Calculated properties

CuSe3 in P4/mmm
functional: PBE+D3(BJ)
unit cell volume (4 atoms): 83.46 Å³
volume per atom: 20.86 Å³

Ba2InGaO5 in Ima2
functional: MACE-MPA-0 (machine-learned potential)
conventional cell volume: 592.5 Å³
number of atoms in the cell: 36

Sb6MoO12 in R-3
functional: DFT-HSE06
cell volume (hexagonal axes): 980.5 Å³
number of formula units Z: 3

CuFeS2 in I-42d
functional: DFT-r2SCAN
unit cell volume (16 atoms): 288.0 Å³

Zr3MoN4 in P-6m2
functional: DFT-PBEsol
unit-cell volume: 89.82 Å³
number of formula units Z: 1

BaPbZr2O6 in P4/mmm
functional: DFT-PBEsol
cell volume: 144.7 Å³
number of atoms in the cell: 10
volume per atom: 14.47 Å³

LaRuIrAsP in C222
functional: r2SCAN+SOC
conventional cell volume: 375.1 Å³
number of formula units Z: 4

Mg4GeSnO8 in P3m1
functional: rigid-ion Morse (force field)
conventional cell volume: 167.1 Å³
number of formula units Z: 1

MgAu2In2 in P-3m1
functional: DFT-r2SCAN
conventional cell volume (Z = 1): 106.2 Å³

PdAs2O6 in P-31m
functional: DFT-r2SCAN
conventional cell volume (Z = 1): 95.13 Å³

thiospinel CuPt2S4
functional: DFT-r2SCAN
cell volume V: 989.0 Å³
number of formula units Z: 8
volume per atom: 17.66 Å³

Cd2SO in P4/mmm
functional: PET-MAD-S 1.6 (machine-learned potential)
unit-cell volume: 66.96 Å³
number of atoms in the cell: 4

L12 MgAg3 in Pm-3m
functional: DFT-r2SCAN
unit-cell volume (Z = 1): 69.88 Å³

Pu2SOF2 in P-4m2
functional: DFT-HSE06
conventional cell volume (Z = 1): 106.3 Å³

indium tantalate (InTaO4) in P21212
functional: MACE-MPA-0 (machine-learned potential)
cell volume V (12 atoms): 150.9 Å³
volume per atom: 12.58 Å³

Zr3Te2Se in R32
functional: vdW-DF-C09
volume of the conventional unit cell (hexagonal axes, Z = 3): 406.8 Å³
volume per atom: 22.60 Å³